Computed values

AgTi4S8 (F-43m); r2SCAN meta-GGA; mean Bader charge (Ag): 0.50 e; mean Bader charge (Ti): 1.85 e; mean Bader charge (S): -0.99 e
V₂Ca₃O₃S₄ (P6₃); r2SCAN meta-GGA; mean Bader charge (Ca): 1.59 e; mean Bader charge (V): 1.81 e; mean Bader charge (O): -1.14 e; mean Bader charge (S): -1.24 e
Ca-Rh-In compound CaRh₂In₃ (Cmcm); r2SCAN meta-GGA; mean Bader charge (Ca): 1.37 e; mean Bader charge (Rh): -0.99 e; mean Bader charge (In): 0.20 e
potassium gold iodide (K₃AuI) (P2₁/m); r2SCAN+rVV10; mean Bader charge (K): 0.65 e; mean Bader charge (Au): -1.02 e; mean Bader charge (I): -0.93 e
SrAg2Ge2 (I4/mmm); r2SCAN meta-GGA; mean Bader charge (Sr): 1.41 e; mean Bader charge (Ag): -0.26 e; mean Bader charge (Ge): -0.45 e
rubidium platinum protactinium selenide (RbPtPaSe₃) (Cmcm); r2SCAN+rVV10; mean Bader charge (Rb): 0.80 e; mean Bader charge (Pt): -0.45 e; mean Bader charge (Pa): 2.07 e; mean Bader charge (Se): -0.81 e
Ca8Mg2Rh (C2/m); r2SCAN meta-GGA; mean Bader charge (Ca): 1.10 e; mean Bader charge (Mg): -2.58 e; mean Bader charge (Rh): -3.63 e
hafnium niobium selenide (Hf₃NbSe₈) (R3̄m); r2SCAN+rVV10; mean Bader charge (Hf): 2.05 e; mean Bader charge (Nb): 1.71 e; mean Bader charge (Se): -0.98 e
La-Ni-Cu compound LaNi₂Cu₂ (I4/mmm); r2SCAN meta-GGA; mean Bader charge (La): 1.44 e; mean Bader charge (Ni): -0.53 e; mean Bader charge (Cu): -0.19 e
scandium indium sulfide (ScInS₃) (P2₁/m); r2SCAN+rVV10; mean Bader charge (Sc): 1.89 e; mean Bader charge (In): 1.38 e; mean Bader charge (S): -1.09 e
schreibersite (NiFe₂P); r2SCAN meta-GGA; mean Bader charge (Fe): 0.41 e; mean Bader charge (Ni): -0.03 e; mean Bader charge (P): -0.79 e
manganese chromium telluride (Mn₄CrTe₈) (C2/m); r2SCAN+rVV10; mean Bader charge (Mn): 0.92 e; mean Bader charge (Cr): 0.94 e; mean Bader charge (Te): -0.58 e